DFT results

Within r2SCAN+rVV10, Sr$_{2}$Ca$_{2}$SbAsO [I4mm] (300 K) is found to have a κ$_{L}$ along a in a single 100 nm grain of 3.3 W m⁻¹ K⁻¹, an intragranular κ$_{lat}$ along the b axis (grain size 100 nm) of 3.3 W m⁻¹ K⁻¹ and a κ$_{L}$ along c in a single 100 nm grain of 1.3 W m⁻¹ K⁻¹.

Within r2SCAN+U, rutile-type iron difluoride (300 K) is found to have a κ$_{L}$ along a in a single 100 nm grain of 6.2 W m⁻¹ K⁻¹, an intragranular κ$_{lat}$ along the b axis (grain size 100 nm) of 6.2 W m⁻¹ K⁻¹ and a κ$_{L}$ along c in a single 100 nm grain of 8.9 W m⁻¹ K⁻¹.

Within r2SCAN+rVV10, ZnGa$_{2}$Te$_{2}$Se$_{2}$ [P1] (300 K) is found to have a κ$_{L}$ along a in a single 100 nm grain of 3.0 W m⁻¹ K⁻¹, an intragranular κ$_{lat}$ along the b axis (grain size 100 nm) of 3.2 W m⁻¹ K⁻¹ and a κ$_{L}$ along c in a single 100 nm grain of 3.8 W m⁻¹ K⁻¹.

FeAl$_{2}$Se$_{3}$S [P1] (600 K) was studied in r2SCAN, where its κ$_{L}$ along a in a single 100 nm grain equals 1.9 W m⁻¹ K⁻¹, its intragranular κ$_{lat}$ along the b axis (grain size 100 nm) equals 2.0 W m⁻¹ K⁻¹ and its κ$_{L}$ along c in a single 100 nm grain equals 2.3 W m⁻¹ K⁻¹.

Rb$_{3}$Ag$_{3}$P$_{2}$ [R$\bar{3}$m] (300 K) was studied in r2SCAN+rVV10, where its κ$_{L}$ along a in a single 100 nm grain equals 0.81 W m⁻¹ K⁻¹, its intragranular κ$_{lat}$ along the b axis (grain size 100 nm) equals 0.81 W m⁻¹ K⁻¹ and its κ$_{L}$ along c in a single 100 nm grain equals 0.70 W m⁻¹ K⁻¹.

Within r2SCAN+rVV10, Cu$_{2}$WTe$_{4}$ [P$\bar{4}$2m] (600 K) is found to have a κ$_{L}$ along a in a single 100 nm grain of 1.5 W m⁻¹ K⁻¹, an intragranular κ$_{lat}$ along the b axis (grain size 100 nm) of 1.5 W m⁻¹ K⁻¹ and a κ$_{L}$ along c in a single 100 nm grain of 0.34 W m⁻¹ K⁻¹.

Within r2SCAN+rVV10, Ba$_{2}$Hf$_{3}$S$_{8}$ [C2/m] (300 K) is found to have a κ$_{L}$ along a in a single 100 nm grain of 1.5 W m⁻¹ K⁻¹, an intragranular κ$_{lat}$ along the b axis (grain size 100 nm) of 1.7 W m⁻¹ K⁻¹ and a κ$_{L}$ along c in a single 100 nm grain of 2.1 W m⁻¹ K⁻¹.

Within r2SCAN, RbScO2 [P63/mmc] (at 600 K) is found to have a κ$_{L}$ along a in a single 100 nm grain of 4.1 W m⁻¹ K⁻¹, an intragranular κ$_{lat}$ along the b axis (grain size 100 nm) of 4.1 W m⁻¹ K⁻¹ and a κ$_{L}$ along c in a single 100 nm grain of 2.2 W m⁻¹ K⁻¹.

Within r2SCAN+rVV10, MnPtSe$_{4}$ [C2/m] (600 K) is found to have a κ$_{L}$ along a in a single 100 nm grain of 1.8 W m⁻¹ K⁻¹, an intragranular κ$_{lat}$ along the b axis (grain size 100 nm) of 8.7 W m⁻¹ K⁻¹ and a κ$_{L}$ along c in a single 100 nm grain of 5.2 W m⁻¹ K⁻¹.

Within r2SCAN, TlPt2Se3 [P-3m1] (at 600 K) is found to have a κ$_{L}$ along a in a single 100 nm grain of 1.4 W m⁻¹ K⁻¹, an intragranular κ$_{lat}$ along the b axis (grain size 100 nm) of 1.4 W m⁻¹ K⁻¹ and a κ$_{L}$ along c in a single 100 nm grain of 0.16 W m⁻¹ K⁻¹.

Al$_{11}$O$_{15}$N [P1] (600 K) was studied in r2SCAN, where its κ$_{L}$ along a in a single 100 nm grain equals 8.1 W m⁻¹ K⁻¹, its intragranular κ$_{lat}$ along the b axis (grain size 100 nm) equals 9.1 W m⁻¹ K⁻¹ and its κ$_{L}$ along c in a single 100 nm grain equals 7.8 W m⁻¹ K⁻¹.

CaAl$_{2}$Ge$_{2}$O$_{8}$ [P$\bar{3}$] (600 K) was studied in r2SCAN, where its κ$_{L}$ along a in a single 100 nm grain equals 2.7 W m⁻¹ K⁻¹, its intragranular κ$_{lat}$ along the b axis (grain size 100 nm) equals 2.7 W m⁻¹ K⁻¹ and its κ$_{L}$ along c in a single 100 nm grain equals 2.1 W m⁻¹ K⁻¹.

anti-PbCl2-type dirubidium sulfide (300 K) was studied in r2SCAN+rVV10, where its κ$_{L}$ along a in a single 100 nm grain equals 0.54 W m⁻¹ K⁻¹, its intragranular κ$_{lat}$ along the b axis (grain size 100 nm) equals 0.63 W m⁻¹ K⁻¹ and its κ$_{L}$ along c in a single 100 nm grain equals 0.66 W m⁻¹ K⁻¹.

Mg$_{2}$Ga$_{2}$Se$_{2}$S$_{3}$ [P$\bar{3}$m1] (300 K) was studied in r2SCAN+rVV10, where its κ$_{L}$ along a in a single 100 nm grain equals 7.2 W m⁻¹ K⁻¹, its intragranular κ$_{lat}$ along the b axis (grain size 100 nm) equals 7.2 W m⁻¹ K⁻¹ and its κ$_{L}$ along c in a single 100 nm grain equals 0.63 W m⁻¹ K⁻¹.

BaY$_{2}$Si$_{3}$O$_{10}$ [P2$_{1}$/m] (300 K) was studied in r2SCAN, where its κ$_{L}$ along a in a single 100 nm grain equals 2.2 W m⁻¹ K⁻¹, its intragranular κ$_{lat}$ along the b axis (grain size 100 nm) equals 2.1 W m⁻¹ K⁻¹ and its κ$_{L}$ along c in a single 100 nm grain equals 2.7 W m⁻¹ K⁻¹.

Within r2SCAN+rVV10, defect chalcopyrite zinc gallium telluride (300 K) is found to have a κ$_{L}$ along a in a single 100 nm grain of 2.9 W m⁻¹ K⁻¹, an intragranular κ$_{lat}$ along the b axis (grain size 100 nm) of 2.9 W m⁻¹ K⁻¹ and a κ$_{L}$ along c in a single 100 nm grain of 3.2 W m⁻¹ K⁻¹.